{"formula": "BaNb4O6", "sg": "P4/mmm, No. 123", "xc": "DFT (r2SCAN)", "αV/3 at 300 K [ppm/K]": 6.6, "average linear CTE (300–1000 K) [ppm/K]": 7.7, "fully quasi-harmonic thermal expansion coefficient at 300 K [ppm/K]": 6.9, "Grüneisen parameter γ at 300 K": 1.52, "thermal pressure slope αV·KT at 300 K [MPa/K]": 3.9, "zero-point volume expansion [% of volume]": 0.56}